Fe4Rh (I4/mmm); r2SCAN; site moments (Rh) 0.97 μB
MoO9Sr3Ti2 (C2/m); r2SCAN+U; nearest neighbours (Ti–O) 1.92 Å; nearest neighbours (Mo–O) 1.98 Å; nearest neighbours (Sr–O) 2.76 Å
KMgVCl6 (C2/c); r2SCAN+U+rVV10; effective density of valence states at 300 K 8.9e+20 per cm³; distance to the next valence band of its spin 0.00 eV; distance to the valence top of the other spin 1.00 eV
CrMnW (Imma); r2SCAN; mean Bader basin volume (W) 16.6 Å³; mean Bader basin volume (Cr) 10.7 Å³; mean Bader basin volume (Mn) 11.3 Å³
CsF2FeHO4P (C2221); r2SCAN+U; volume 14 Å³/atom
CoIn3 (P42/mnm), at 600 K; r2SCAN; median free path (heat carriers) 7.2 nm; median speed (heat carriers) 1.7 km/s; median lifetime (heat carriers) 4.1 ps
B2 HfRu (Pm-3m), electrons; r2SCAN + spin-orbit coupling (remark: The undoped crystal's own electrons and holes change the coefficient by 10 μV/K or more up to 10²¹ per cm³ at 300 K, up to 10²¹ at 600 K and up to 10²¹ at 900 K, and the second set's often at heavier doping and lower temperature too. Those values, of which some even have their sign reversed, hang on the overlap, and on giving electrons and holes the same relaxation time); Seebeck coefficient at 600 K (doping 1e+18 per cm³) 9 μV/K; Seebeck coefficient at 600 K (doping 1e+19 per cm³) 9 μV/K; Seebeck coefficient at 600 K (doping 1e+20 per cm³) 9 μV/K; Seebeck coefficient at 600 K (doping 1e+21 per cm³) 3 μV/K
C13H16O3 (P21); r2SCAN+rVV10; energy above hull 172 meV/atom; cohesive energy 4.80 eV/atom; density 1.37 g/cm³
GaLa5Ni2 (I4/mcm); r2SCAN; permittivity at 633 nm (ε1) -8.0; permittivity at 633 nm (ε2) 21
ZrIr3Ga2 (P4/mmm), at 5 GPa; HSE06; bulk modulus 264 GPa
HMg2N (I41/amd); r2SCAN; energy above hull 0.0 meV/atom; cohesive energy 3.37 eV/atom; density 2.47 g/cm³
ferroelectric orthorhombic hafnium dioxide, hydrogen in an interstitial position next to hydrogen in an interstitial position; HSE06; net spin moment (charge +2) 0 μB; net spin moment (charge 0) 0 μB; net spin moment (charge -2) 0 μB
Ni4Rh (I4/mmm); r2SCAN; nearest neighbours (Ni–Ni) 2.45 Å; nearest neighbours (Rh–Rh) 2.55 Å
AlMnPdRu (F-43m); r2SCAN + spin-orbit coupling; orbital moments (spins along [1 −1 1], Ru) 0.028 μB; orbital moments (spins along [1 −1 1], Pd) 0.005 μB; orbital moments (spins along [110], Ru) 0.011 μB; orbital moments (spins along [110], Pd) 0.006 μB
B6Ba2MgO12 (R-3), chromium incorporated on the magnesium sublattice; r2SCAN with HSE06 band edges (remark: further charges may be stable); emission width at 300 K (hole capture at charge 0) 0.92 eV
CGa2Ta4 (Pbam); r2SCAN (remark: metallic, and in good metals electrons carry most of the heat); electronic thermal conductivity by Wiedemann Franz at 300 K 16 W/(m K); bulk over shear modulus 1.68; longitudinal sound speed 5.22 km/s; transverse sound speed 3.00 km/s; mean sound speed 3.34 km/s; Debye temperature 397 K; minimum lattice thermal conductivity 1.0 W/(m K)
amorphous Al2O3–SiO2 (41.8 mol% Al2O3, 58.2 mol% SiO2); a learned potential; density 2.581 g/cm³; number density 76.859 atoms/nm³; mean coordination of the cations 4.200
B5H2Li3O10 (P41212); HSE06; calculated least direct gap 7.94 eV; calculated band gap with spin-orbit coupling 7.88 eV
NiSiO3 (nickel metasilicate) (C2/c); spin-polarised G₀W₀@HSE06 (with r2SCAN+U's spin-orbit coupling added); splitting of the conduction edge between the spins by G0W0 from HSE06 with spin-orbit coupling 0.00 eV; band gap by G0W0 from HSE06 with spin-orbit coupling 6.68 eV; margin from the conduction edge up to the lowest empty d level by G0W0 from HSE06 with spin-orbit coupling 0.00 eV
FeGaMnTa (F-43m); r2SCAN; plasma frequency 3.10 eV; rms Fermi velocity 4.29 ×10⁵ m/s; resistivity times mean free path 23.9 ×10⁻¹⁶ Ω m²; spin polarisation of current 85 %
Ta (100) [Im-3m]/Ca4As2O (001) [I4/mmm]; r2SCAN+rVV10 with HSE06 band edges (remark: this method failed a lab check: a barrier's change between two metals on one substrate); electron barrier -0.14 eV; hole barrier 2.00 eV
Cm2GeCl2 (P-3m1); r2SCAN+rVV10; mean electron effective mass 0.36 m_e
normal spinel zinc iron oxide, (110)-oriented surface; r2SCAN+U; surface energy 1.6 J/m2
Al2GaZn2 (P-3m1); SevenNet-l3i5 (machine-learned potential); elastic constant C11 71.61 GPa; elastic constant C12 64.16 GPa; elastic constant C13 49.67 GPa; elastic constant C33 43.50 GPa; elastic constant C44 8.35 GPa